Simulation summary

## zinc telluride (ZnTe) (F-43m, cubic), N-for-Te substitution
hybrid DFT (HSE06) results
remark: shallow levels aren't counted
only stable charge: -1 e

## zinc-blende SiGe (F-43m), P on Ge's site next to Sn on Ge's site, an ordered alloy
hybrid DFT (HSE06) results
remark: P_Ge–Sn_Ge(+1) can rearrange into a lower defect; shallow levels aren't counted
only stable charge: 1 e